First-principles data

| Compound | Symmetry | Functional | B0 [GPa] | measured |
|---|---|---|---|---|
| intermetallic HfAuGa | P6̄2m, no. 189 | HSE | 138 | - |
| Zr2V3Ir | R-3m | MACE-MPA-0 (machine-learned potential) | 169 | - |
| sodium indium sulfide (NaInS₂) | R3̄m, no. 166 | r²SCAN | 53 | - |
| scandium molybdenum oxide (Sc₂MoO₆) | I4̄2m, no. 121 | PET-OMat-S (machine-learned potential) | 142 | - |
| Fe2As3S | Pm | r²SCAN | 120 | - |
| cubic W₂ZrO₈ | P2₁3, no. 198 | BLYP | 84 | bulk modulus 72.5 GPa (cubic) |
| indium aluminum sulfide (InAl₄S₇) | Pmn2₁, no. 31 | r²SCAN | 23 | - |
| gadolinium yttrium oxide (GdYO₂) | P6₃/mmc, no. 194 | r²SCAN | 109 | - |
| In₂C₃N₆ | R32, no. 155 | GGA-PBEsol | 92 | - |
| NiAs-type IrSb | - | r²SCAN | 178 | - |
| BeSrAsH | P3m1, no. 156 | GGA-PBEsol | 63 | - |
| intermetallic Ti₃Ru₄Zn | R3̄m, no. 166 | r²SCAN | 223 | - |